Simulation summary

Mn7Pt (P4/mmm) / SevenNet-0 (machine-learned potential) (remark: not the ground state) / conventional cell volume (Z = 1): 90.76 Å³
IrAl3 (P-6m2) / r²SCAN+rVV10 / volume of the conventional unit cell (4 atoms): 60.12 Å³
Si2GeSn (R-3m) / LDA / volume of the conventional unit cell (hexagonal axes): 557.5 Å³ / number of formula units Z: 6 / volume per atom: 23.23 Å³
B5N4As (I-4m2) / GFN1-xTB (tight binding) / unit cell volume: 145.3 Å³ / number of formula units Z: 2
Cd5Zn3S7Te (Cm) / r2SCAN / conventional cell volume (32 atoms): 771.3 Å³
CuAuZn2Ge2 (R3m) / PBEsol / volume of the conventional unit cell (hexagonal axes, 18 atoms): 305.7 Å³
Ti2Ta2NbVC6 (Amm2) / r2SCAN / unit cell volume: 253.2 Å³ / number of atoms in the cell: 24
orthorhombic PtGe / PBEsol / conventional cell volume (Z = 4): 129.4 Å³
AuNiO2 (R-3m) / HISS (remark: doubtful: the cell isn't fully relaxed) / unit cell volume (hexagonal axes, 12 atoms): 137.2 Å³ / volume per atom: 11.43 Å³
MgZnRb2F6 (Fm-3m) / PET-MAD-S 1.6 (machine-learned potential) / unit-cell volume: 543.1 Å³ / number of atoms in the cell: 40
Y2WN4 (Pnma) / r2SCAN / conventional cell volume: 431.5 Å³ / number of atoms in the cell: 28 / volume per atom: 15.41 Å³
BaIrGe (P4/nmm) / r2SCAN / cell volume: 173.9 Å³ / number of atoms in the cell: 6